Q: What does r²SCAN give for CsCdBiBr6 in P-31c?
A: The unit cell volume (18 atoms) is 754.7 Å³.

Task: estimate the EAM (force field) result for TiTaCo6 in #123.
Answer: volume of the conventional unit cell (Z = 1) 99.88 Å³

Q: What does SevenNet-0 (machine-learned potential) give for Zr4VWN6 in #12 (remark: not the ground state)?
A: The unit cell volume is 272.8 Å³ and the number of atoms in the cell is 24.

Q: What does r²SCAN+U give for alpha-TeO2 in #92?
A: The unit cell volume (12 atoms) is 180.7 Å³ and the volume per atom is 15.06 Å³.

Task: estimate the HSE06 result for NbI5 in #2.
Answer: unit cell volume 550.1 Å³ and number of formula units Z 2

Task: estimate the PET-OMAD-S (machine-learned potential) result for ZnIn2Se4 in I-4.
Answer: conventional cell volume (14 atoms) 370.3 Å³

Task: estimate the r²SCAN result for PdNiSi in #129.
Answer: cell volume V 75.41 Å³, number of atoms in the cell 6 and volume per atom 12.57 Å³

Task: estimate the GFN1-xTB (tight binding) result for ordered W0.25Mo0.75S1.5Se0.5 in #6 (remark: doubtful: it relaxed to a cell whose proportions differ from the given one's by over 8%).
Answer: volume of the unit cell 216.1 Å³ and number of atoms in the cell 12

Task: estimate the HSEsol result for Bi2S2Te in #139.
Answer: cell volume V 264.4 Å³, number of atoms in the cell 10 and volume per atom 26.44 Å³

Q: What does PBEsol give for ZnLi3 in #221?
A: The cell volume (4 atoms) is 64.58 Å³.

Q: What does PBEsol give for PbSnO3 in #148?
A: The conventional cell volume (hexagonal axes, 30 atoms) is 493.9 Å³.

Task: estimate the EAM (force field) result for Pd3Au5 in #65.
Answer: unit cell volume (Z = 2) 257.8 Å³

Task: estimate the r²SCAN result for alpha-WB in I41/amd.
Answer: volume of the unit cell 165.4 Å³ and number of atoms in the cell 16

Task: estimate the r²SCAN+rVV10 result for Zr2TiPt2NiGe3 in Imm2.
Answer: volume of the unit cell 321.6 Å³ and number of formula units Z 2

Q: What does PET-OMATPES (a learned potential that was trained on r²SCAN), at its own relaxed structure and not DFT's give for B1 RbBr?
A: The conventional cell volume (8 atoms) is 332.4 Å³.

Task: estimate the PBEsol result for BaSrAuSb in #216.
Answer: cell volume (16 atoms) 502.0 Å³

Q: What does PBEsol give for K2NaYCl6 in #148?
A: The unit-cell volume (hexagonal axes, 30 atoms) is 847.7 Å³ and the volume per atom is 28.26 Å³.

Task: estimate the HSE06 result for SnHg2ZnTe4 in #160.
Answer: unit cell volume (hexagonal axes) 867.6 Å³, number of atoms in the cell 24 and volume per atom 36.15 Å³

Q: What does SevenNet-0 (machine-learned potential) give for UCo2Ni2In in #44?
A: The conventional cell volume (Z = 2) is 169.1 Å³ and the volume per atom is 14.09 Å³.

Task: estimate the r²SCAN+rVV10 result for Ba2HgSe2 in #129.
Answer: cell volume (10 atoms) 337.8 Å³

Q: What does PET-MAD-S 1.6 (machine-learned potential) give for TiNbN2 in P4/mmm?
A: The cell volume (Z = 1) is 40.76 Å³.

Q: What does r²SCAN+rVV10 give for Cu3Sb2 in #62?
A: The volume of the conventional unit cell is 350.6 Å³, the number of atoms in the cell is 20 and the volume per atom is 17.53 Å³.

Q: What does WC give for Zr2V3Mn in #166?
A: The unit cell volume (hexagonal axes, Z = 3) is 279.8 Å³.

Q: What does HSE06 give for VBO4 in I41/amd?
A: The unit cell volume (24 atoms) is 187.2 Å³.